{"formula": "Ag2CuPTe4", "sg": "I-4", "case": "hole carriers", "xc": "r2SCAN+SOC", "remark": "The undoped crystal's own electrons and holes change the coefficient by 10 μV/K or more up to 10¹⁹ per cm³ at 300 K, up to 10²⁰ at 600 K and up to 10²⁰ at 900 K, and the second set's often at heavier doping and lower temperature too. Those values hang on the overlap, and on giving electrons and holes the same relaxation time. r2SCAN can close a real gap. HSE06 gives these bands a gap of 0.37 eV", "highest power factor over relaxation time (with a coefficient of at least 100 microvolt per K, 600 K) [×10¹⁰ W/(m K² s)]": 18}
{"formula": "Hf(CN2)2", "sg": "Pbcn", "case": "electron carriers", "xc": "r2SCAN+SOC", "highest power factor over relaxation time (300 K) [×10¹⁰ W/(m K² s)]": 9.0, "highest power factor over relaxation time (600 K) [×10¹⁰ W/(m K² s)]": 22}
{"formula": "tetragonal Y2Ge2O7", "case": "electron carriers", "xc": "HSE06+SOC", "highest power factor over relaxation time (300 K) [×10¹⁰ W/(m K² s)]": 2.8, "highest power factor over relaxation time (600 K) [×10¹⁰ W/(m K² s)]": 7.9, "highest power factor over relaxation time (900 K) [×10¹⁰ W/(m K² s)]": 14}
{"formula": "CuPt-ordered GaAlAs2", "case": "hole carriers", "xc": "r2SCAN+SOC", "highest power factor over relaxation time (with a coefficient of at least 100 microvolt per K, 300 K) [×10¹⁰ W/(m K² s)]": 7.5, "highest power factor over relaxation time (with a coefficient of at least 100 microvolt per K, 600 K) [×10¹⁰ W/(m K² s)]": 32}